Calculated properties

| formula | symmetry | system | theory | remark | result |
|---|---|---|---|---|---|
| Cs2RbInP2 | Ibam | interstitial H, in the growth that favours it most | r2SCAN+rVV10 with HSE06 band edges | - | E$_{form}$ at the VBM (q = +1) -0.07 eV; E$_{form}$ at the VBM (q = -1) 2.19 eV |
| BaAl(BO$_{3}$)F$_{2}$ (BABF) | P$\bar{6}$2c | nitrogen on the oxygen site, at the chemical potential limit most favorable to the defect | r2SCAN with HSE06 band edges | - | E$_{form}$ at the VBM (q = +3) -1.19 eV; E$_{form}$ at the VBM (q = +2) -0.36 eV; E$_{form}$ at the VBM (q = 0) 3.00 eV; E$_{form}$ at the VBM (q = -1) 6.49 eV |
| AgLa$_{3}$S$_{7}$Si | P6$_{3}$ | magnesium on the lanthanum site, at the chemical potential limit most favorable to the defect | r2SCAN with HSE06 band edges | further charges may be stable | E$_{form}$ at the VBM (q = +1) 1.32 eV; E$_{form}$ at the VBM (q = -1) 2.56 eV |
| As$_{3}$Sr$_{2}$Zn$_{2}$ | C2/m | phosphorus on the arsenic site, 4i site, fractional coordinates 0.11, 0, 0.96, growth regime where this defect forms most readily | r2SCAN with HSE06 band edges | - | E$_{form}$ at the VBM (q = 0) 0.05 eV |
| AgBiCa$_{2}$S$_{4}$ | Fmm2 | lanthanum on the calcium site, at the chemical potential limit most favorable to the defect | r2SCAN with HSE06 band edges | - | E$_{form}$ at the VBM (q = +1) -0.17 eV; E$_{form}$ at the VBM (q = 0) 1.13 eV; E$_{form}$ at the VBM (q = -1) 3.07 eV |
| Cu2SiSe3 | Cc | interstitial Cu, in the growth that favours it most | r2SCAN with HSE06 band edges | further charges may be stable | E$_{form}$ at the VBM (q = +1) 0.62 eV; E$_{form}$ at the VBM (q = 0) 1.86 eV; E$_{form}$ at the VBM (q = -1) 3.08 eV |
| β-Mo$_{2}$NdO$_{8}$Rb | - | antisite neodymium on the rubidium sublattice, at the chemical potential limit most favorable to the defect | r2SCAN with HSE06 band edges | - | E$_{form}$ at the VBM (q = +2) -6.22 eV; E$_{form}$ at the VBM (q = +1) -1.94 eV |
| MgHg2Se3 | Imm2 | Mg on Hg's site, in the growth that favours it most | r2SCAN+rVV10 with HSE06 band edges | - | E$_{form}$ at the VBM (q = +2) 0.99 eV; E$_{form}$ at the VBM (q = 0) -0.01 eV |
| 3R-molybdenum diselenide | R3m | molybdenum interstitial, at the chemical potential limit most favorable to the defect | r2SCAN+rVV10 with HSE06 band edges | - | E$_{form}$ at the VBM (q = +4) 3.27 eV; E$_{form}$ at the VBM (q = +3) 2.42 eV; E$_{form}$ at the VBM (q = +2) 2.52 eV; E$_{form}$ at the VBM (q = +1) 2.83 eV; E$_{form}$ at the VBM (q = 0) 3.76 eV; E$_{form}$ at the VBM (q = -1) 5.21 eV |
| BiInS$_{3}$ | Pnma | missing indium atom, at the chemical potential limit most favorable to the defect | r2SCAN+rVV10 with HSE06 band edges | further charges may be stable | E$_{form}$ at the VBM (q = +3) -0.70 eV; E$_{form}$ at the VBM (q = +2) 0.14 eV; E$_{form}$ at the VBM (q = +1) 0.64 eV; E$_{form}$ at the VBM (q = -1) 3.32 eV; E$_{form}$ at the VBM (q = -2) 4.92 eV; E$_{form}$ at the VBM (q = -3) 5.82 eV |
| Ag$_{2}$GaInTe$_{4}$ | I$\bar{4}$ | missing gallium atom, at the chemical potential limit most favorable to the defect | r2SCAN+rVV10 with HSE06 band edges | further charges may be stable | E$_{form}$ at the VBM (q = +1) 2.04 eV; E$_{form}$ at the VBM (q = 0) 1.93 eV; E$_{form}$ at the VBM (q = -1) 2.00 eV; E$_{form}$ at the VBM (q = -2) 2.71 eV; E$_{form}$ at the VBM (q = -3) 3.39 eV |
| ZB indium arsenide | - | barium on the indium site, at the chemical potential limit most favorable to the defect | r2SCAN+rVV10 with HSE06 band edges | further charges may be stable | E$_{form}$ at the VBM (q = +1) 2.28 eV; E$_{form}$ at the VBM (q = 0) 2.53 eV; E$_{form}$ at the VBM (q = -1) 3.25 eV |
| AuFO | R$\bar{3}$ | carbon on the oxygen site, in equilibrium with the host's decomposition products | r2SCAN with HSE06 band edges | further charges may be stable | E$_{form}$ at the VBM (q = 0) 6.62 eV |